Calculated properties

PdGaTeO6 (space group C2/c) / DFT-r2SCAN / magnetisation μ_0M: 0.12 T